Formula & Space group & Functional & Result \\
\hline
Ta$_{2}$Os$_{4}$PtAu & I4/mmm, No. 139 & PBE & unit cell volume 247.4 Å³; number of formula units Z 2 \\
Na$_{3}$ClI$_{2}$ & P$\bar{3}$m1, No. 164 & PBE & unit cell volume (Z = 1) 184.0 Å³; volume per atom 30.66 Å³ \\
Sc$_{3}$AlN$_{4}$ & P2/m, No. 10 & r2SCAN & unit cell volume 171.9 Å³; number of atoms in the cell 16; volume per atom 10.74 Å³ \\
Pt2CuAl & P2/m & LDA & unit cell volume 54.76 Å³; number of formula units Z 1; volume per atom 13.69 Å³ \\
NbMoSeTe3 & P3m1 & rVV10 & unit cell volume (6 atoms) 156.6 Å³; volume per atom 26.10 Å³ \\
Sr$_{2}$AlSbO$_{6}$ & Fm$\bar{3}$m, No. 225 & PBE+D4 & unit cell volume (Z = 4) 476.2 Å³ \\
PuI$_{4}$ & P$\bar{1}$, No. 2 & r²SCAN+rVV10 & unit cell volume (Z = 2) 414.4 Å³; volume per atom 41.44 Å³ \\
γ-SnF$_{2}$ & - & r2SCAN & unit cell volume 219.7 Å³; number of formula units Z 4 \\
Hf$_{12}$CoAgBi$_{4}$ & P$\bar{6}$2m, No. 189 & PBE & unit cell volume (Z = 1) 397.6 Å³ \\
GaS$_{2}$ & P$\bar{1}$, No. 2 & r²SCAN+rVV10 & unit cell volume (6 atoms) 133.3 Å³ \\
Y$_{3}$AlAs$_{4}$ & R3m, No. 160 & PBEsol & unit cell volume (hexagonal axes) 721.2 Å³; number of formula units Z 3; volume per atom 30.05 Å³ \\
Fe2Co2Pd3 & R3m & PBEsol & unit cell volume (hexagonal axes, Z = 3) 267.7 Å³; volume per atom 12.75 Å³ \\
Ba$_{2}$HgGe & Fm$\bar{3}$m, No. 225 & r2SCAN & unit cell volume 549.6 Å³; number of atoms in the cell 16 \\
MgPt$_{5}$As & P4/mmm, No. 123 & r2SCAN & unit cell volume (7 atoms) 111.1 Å³ \\
Mn$_{3}$Co$_{3}$Sn$_{2}$ & P$\bar{4}$m2, No. 115 & PET-OMat-S (machine-learned potential) & unit cell volume 112.3 Å³; number of atoms in the cell 8; volume per atom 14.03 Å³ \\
K$_{2}$PbGe$_{2}$Se$_{4}$ & C2/m, No. 12 & PBEsol & unit cell volume (18 atoms) 493.1 Å³; volume per atom 27.39 Å³ \\